| Compound | Space group | Theory | Result | experiment |
|---|---|---|---|---|
| Ga3Zn4AuY2 | P-4m2 | r²SCAN | ΔE_hull 35 meV atom⁻¹; E_coh per atom 3.13 eV per atom; density of states at the Fermi level 0.31 per eV per atom; unrenormalized Sommerfeld coefficient γ0 7.2 mJ/(mol K²); ρ_calc 7.71 g/cc; ΔEf with SOC -0.524 eV per atom | - |
| La3YMg2 | P2/m | r²SCAN | ΔE_hull 30 meV atom⁻¹; E_coh per atom 3.28 eV per atom; density of states at the Fermi level 1.08 per eV per atom; unrenormalized Sommerfeld coefficient γ0 15.24 mJ/(mol K²); ρ_calc 4.61 g/cc | - |
| Al16Ir7Sc6 | Fm-3m | r²SCAN | ΔE_hull 6 meV atom⁻¹; E_coh per atom 5.48 eV per atom; density of states at the Fermi level 0.47 per eV per atom; unrenormalized Sommerfeld coefficient γ0 31.9 mJ/(mol K²); ρ_calc 7.29 g/cc; ΔEf with SOC -0.947 eV per atom | - |
| Rh2GeSi | Pmn21 | r²SCAN | ΔE_hull 14 meV atom⁻¹; E_coh per atom 5.55 eV per atom; density of states at the Fermi level 0.38 per eV per atom; unrenormalized Sommerfeld coefficient γ0 3.64 mJ/(mol K²); ρ_calc 8.88 g/cc | - |
| RuMoBaP2 | I-4m2 | r²SCAN | ΔE_hull 91 meV atom⁻¹; E_coh per atom 5.00 eV per atom; density of states at the Fermi level 0.60 per eV per atom; unrenormalized Sommerfeld coefficient γ0 7.05 mJ/(mol K²); ρ_calc 6.36 g/cc | - |
| RuCa2NaO6 | P21/c | r²SCAN | ΔE_hull 57 meV atom⁻¹; E_coh per atom 4.86 eV per atom; density of states at the Fermi level 0.33 per eV per atom; unrenormalized Sommerfeld coefficient γ0 7.7 mJ/(mol K²); ρ_calc 4.07 g/cc | - |
| InSrBa | C2/m | r²SCAN | ΔE_hull 53 meV atom⁻¹; E_coh per atom 2.46 eV per atom; density of states at the Fermi level 0.41 per eV per atom; unrenormalized Sommerfeld coefficient γ0 2.85 mJ/(mol K²); ρ_calc 3.92 g/cc | - |
| Ga4Pd2NiSr | R-3m | r²SCAN | ΔE_hull 90 meV atom⁻¹; E_coh per atom 3.80 eV per atom; density of states at the Fermi level 0.34 per eV per atom; unrenormalized Sommerfeld coefficient γ0 6.40 mJ/(mol K²); ρ_calc 7.40 g/cc | - |
| Mn4TaMg | F-43m | r²SCAN | ΔE_hull 136 meV atom⁻¹; E_coh per atom 3.67 eV per atom; density of states at the Fermi level 0.52 per eV per atom; unrenormalized Sommerfeld coefficient γ0 7.32 mJ/(mol K²); ρ_calc 8.29 g/cc; ΔEf with SOC 0.089 eV per atom | - |
| Fe2V5 | C2/m | r²SCAN | ΔE_hull 18 meV atom⁻¹; E_coh per atom 4.74 eV per atom; density of states at the Fermi level 0.70 per eV per atom; unrenormalized Sommerfeld coefficient γ0 11.55 mJ/(mol K²); ρ_calc 6.85 g/cc | - |
| Au4PdSc | C2/m | r²SCAN | ΔE_hull 44 meV atom⁻¹; E_coh per atom 4.13 eV per atom; density of states at the Fermi level 0.42 per eV per atom; unrenormalized Sommerfeld coefficient γ0 5.94 mJ/(mol K²); ρ_calc 15.07 g/cc; ΔEf with SOC -0.513 eV per atom | - |
| PtRu2 | P-3m1 | r²SCAN | ΔE_hull 49 meV atom⁻¹; E_coh per atom 6.07 eV per atom; density of states at the Fermi level 0.97 per eV per atom; unrenormalized Sommerfeld coefficient γ0 6.90 mJ/(mol K²); ρ_calc 15.54 g/cc; ΔEf with SOC 0.027 eV per atom | - |
| AgEuRaS3 | C2/m | r2SCAN+rVV10 | ΔE_hull 29 meV atom⁻¹; E_coh per atom 4.41 eV per atom; density of states at the Fermi level 0.69 per eV per atom; unrenormalized Sommerfeld coefficient γ0 9.72 mJ/(mol K²); ρ_calc 6.21 g/cc; ΔEf with SOC -1.674 eV per atom | - |
| AlInAu4 | C2/m | r²SCAN | ΔE_hull 48 meV atom⁻¹; E_coh per atom 3.50 eV per atom; density of states at the Fermi level 0.27 per eV per atom; unrenormalized Sommerfeld coefficient γ0 3.78 mJ/(mol K²); ρ_calc 14.36 g/cc; ΔEf with SOC -0.224 eV per atom | - |
| Sn3AlIn2Ni6 | Pmm2 | r²SCAN | ΔE_hull 58 meV atom⁻¹; E_coh per atom 4.09 eV per atom; density of states at the Fermi level 0.50 per eV per atom; unrenormalized Sommerfeld coefficient γ0 14.2 mJ/(mol K²); ρ_calc 8.13 g/cc; ΔEf with SOC -0.252 eV per atom | - |
| InPr3O | Pm-3m | r²SCAN | ΔE_hull 0.0 meV atom⁻¹; density of states at the Fermi level 0.46 per eV per atom; unrenormalized Sommerfeld coefficient γ0 5.45 mJ/(mol K²); ρ_calc 7.27 g/cc | - |
| Ru6Zr2C | Fm-3m | r²SCAN | ΔE_hull 44 meV atom⁻¹; E_coh per atom 6.65 eV per atom; density of states at the Fermi level 0.69 per eV per atom; unrenormalized Sommerfeld coefficient γ0 14.58 mJ/(mol K²); ρ_calc 10.44 g/cc | - |
| SnPtRh | P63/mmc | r²SCAN | ΔE_hull 59 meV atom⁻¹; E_coh per atom 5.17 eV per atom; density of states at the Fermi level 0.33 per eV per atom; unrenormalized Sommerfeld coefficient γ0 2.37 mJ/(mol K²); ρ_calc 14.14 g/cc; ΔEf with SOC -0.345 eV per atom | - |
| Nb6Ru5Pt | C2/m | r²SCAN | ΔE_hull 66 meV atom⁻¹; E_coh per atom 6.62 eV per atom; density of states at the Fermi level 0.72 per eV per atom; unrenormalized Sommerfeld coefficient γ0 20.3 mJ/(mol K²); ρ_calc 10.96 g/cc; ΔEf with SOC -0.310 eV per atom | - |
| K3Cu2PuCl9 | C2/m | r2SCAN+U+rVV10 | ΔE_hull 59 meV atom⁻¹; density of states at the Fermi level 0.29 per eV per atom; unrenormalized Sommerfeld coefficient γ0 10.3 mJ/(mol K²); ρ_calc 3.46 g/cc; ΔEf with SOC -1.769 eV per atom | - |
| AlMn8Zr3 | Cm | r²SCAN | ΔE_hull 63 meV atom⁻¹; E_coh per atom 4.01 eV per atom; density of states at the Fermi level 0.69 per eV per atom; unrenormalized Sommerfeld coefficient γ0 19.4 mJ/(mol K²); ρ_calc 6.41 g/cc | - |
| Pt2Te2Se | R-3m | r2SCAN+rVV10 | ΔE_hull 23 meV atom⁻¹; E_coh per atom 4.39 eV per atom; density of states at the Fermi level 0.27 per eV per atom; unrenormalized Sommerfeld coefficient γ0 3.15 mJ/(mol K²); ρ_calc 10.55 g/cc; ΔEf with SOC -0.373 eV per atom | - |
| BaMg3Ag | P63/mmc | r²SCAN | ΔE_hull 105 meV atom⁻¹; E_coh per atom 2.07 eV per atom; density of states at the Fermi level 0.80 per eV per atom; unrenormalized Sommerfeld coefficient γ0 9.35 mJ/(mol K²); ρ_calc 3.73 g/cc | - |
| Sn4ZnAu3Sr2 | P-4m2 | r²SCAN | ΔE_hull 0.0 meV atom⁻¹; E_coh per atom 3.39 eV per atom; density of states at the Fermi level 0.33 per eV per atom; unrenormalized Sommerfeld coefficient γ0 7.8 mJ/(mol K²); ρ_calc 8.74 g/cc; ΔEf with SOC -0.562 eV per atom | - |
| Pt2MgY2 | Immm | r²SCAN | ΔE_hull 60 meV atom⁻¹; E_coh per atom 5.35 eV per atom; density of states at the Fermi level 0.61 per eV per atom; unrenormalized Sommerfeld coefficient γ0 7.20 mJ/(mol K²); ρ_calc 9.14 g/cc; ΔEf with SOC -1.075 eV per atom | - |
| FeCoPt2 | P4/mmm | r²SCAN | ΔE_hull 0.0 meV atom⁻¹; E_coh per atom 5.48 eV per atom; density of states at the Fermi level 0.42 per eV per atom; unrenormalized Sommerfeld coefficient γ0 3.96 mJ/(mol K²); ρ_calc 15.36 g/cc; ΔEf with SOC -0.280 eV per atom | - |
| Ag5Cl5F2 | C2/m | r²SCAN | ΔE_hull 21 meV atom⁻¹; E_coh per atom 2.67 eV per atom; density of states at the Fermi level 0.37 per eV per atom; unrenormalized Sommerfeld coefficient γ0 10.4 mJ/(mol K²); ρ_calc 5.05 g/cc | - |
| cubic Laves phase Ni2Ce | - | r²SCAN | ΔE_hull 35 meV atom⁻¹; E_coh per atom 4.74 eV per atom; density of states at the Fermi level 1.44 per eV per atom; unrenormalized Sommerfeld coefficient γ0 10.20 mJ/(mol K²); ρ_calc 9.47 g/cc | Sommerfeld coefficient 29.4 mJ/(mol K²) (MgCu2 type, low-temperature linear term) |
| Co5AgS8 | F-43m | r²SCAN | ΔE_hull 20 meV atom⁻¹; E_coh per atom 4.05 eV per atom; density of states at the Fermi level 0.32 per eV per atom; unrenormalized Sommerfeld coefficient γ0 10.4 mJ/(mol K²); ρ_calc 4.97 g/cc | - |
| Zr3RhPdAuZn3 | P-6 | r²SCAN | ΔE_hull 8 meV atom⁻¹; E_coh per atom 4.45 eV per atom; density of states at the Fermi level 0.51 per eV per atom; unrenormalized Sommerfeld coefficient γ0 10.89 mJ/(mol K²); ρ_calc 9.30 g/cc; ΔEf with SOC -0.636 eV per atom | - |
| CuCo2La | R-3m | r²SCAN | ΔE_hull 121 meV atom⁻¹; E_coh per atom 4.29 eV per atom; density of states at the Fermi level 0.75 per eV per atom; unrenormalized Sommerfeld coefficient γ0 7.08 mJ/(mol K²); ρ_calc 7.27 g/cc | - |
| Ga2PdHf | Cmcm | r²SCAN | ΔE_hull 16 meV atom⁻¹; E_coh per atom 4.66 eV per atom; density of states at the Fermi level 0.42 per eV per atom; unrenormalized Sommerfeld coefficient γ0 4.00 mJ/(mol K²); ρ_calc 10.71 g/cc; ΔEf with SOC -0.626 eV per atom | - |